Simulation summary

| crystal | space group | case | method | remark | result |
|---|---|---|---|---|---|
| monoclinic H4Rb4SSe2Te | No. 8 | on the lattice of Cs4H4TeSSe2 | PBEsol | - | lowest optical phonon at the zone centre (negative if imaginary) 21.58 cm⁻¹; mean electronic relative permittivity 3.014; long-wavelength refractive index (mean over directions) 1.736 |
| β-BiCsS2 | No. 14 | neutral vacant cesium site (VCs), 32-atom cell, from the pure elements | AM05 | doubtful: it includes the strain energy of another functional's geometry | formation energy 3.23 eV |
| SrGd2O4 (100)/Al5C3N (0001) interface | - | - | r²SCAN+rVV10 | - | work of separation 1.04 J/m²; shortest distance across 1.83 Å; interface dipole -2.16 eV |
| orthorhombic GdS3Sc | No. 62 | at 300 K | r²SCAN | - | lattice thermal conductivity 2.1 W/(m K); isotopically pure lattice thermal conductivity 2.1 W/(m K); lattice thermal conductivity in 100 nm grains 1.6 W/(m K); lattice thermal diffusivity 1.2 mm²/s; isochoric heat capacity 1.76 MJ/(m³ K); heat capacity weighted anharmonic linewidth percent of frequency 2.3 |
| triclinic C18H12F4MnN2O6 | No. 2 | (1-10) slab, terminated by H (out of CH), with N, C (out of CF), H, C, C, H, C (out of CO2), C, a half-occupied layer of H and 2 H beneath, from the bulk band edges | r²SCAN+rVV10 | - | surface ionization energy 5.09 eV |
| monoclinic SbSe3Sn | No. 11 | - | r²SCAN+rVV10 | - | density 5.69 g/cm³; energy above competing phases 64 meV/atom; cohesive energy 3.18 eV/atom; states at Fermi level 0.44 per eV per atom |
| orthorhombic SnTi12Zn3 | No. 47 | - | r²SCAN | - | mean Bader basin volume (Ti) 14.2 Å³; mean Bader basin volume (Zn) 22.1 Å³; mean Bader basin volume (Sn) 27.4 Å³ |
| CoSi (110)/Pb (001) interface | - | - | r²SCAN+rVV10 | - | work of separation 1.23 J/m²; work of adhesion (at most twice the metal's surface energy) 0.93 J/m²; contact angle 0 degrees; spacing 1.91 Å |